compound	space group	method	shear elastic modulus [GPa]	Young's modulus (Y) [GPa]	Poisson ratio	calculated density [g/cm3]	B [GPa]	elastic anisotropy index Aᵁ	lab value
CuAlSiSe4	I-4, tetragonal	r²SCAN	26.6	67.0	0.26	4.43	45.2	1.1	CuAlSiSe4 (tetragonal): density 4.23 g/cm³
Sc2ZrAl	P4/mmm	r²SCAN	48.4	120	0.24	3.98	78.0	2.4	-
C6H4Ag2N8	Pna2_1, orthorhombic	r2SCAN+rVV10	8.0	21.8	0.37	3.06	22.7	5.2	-
Y5Ge2B8	P4/mbm, tetragonal	r²SCAN	103	244	0.18	5.23	124	0.17	-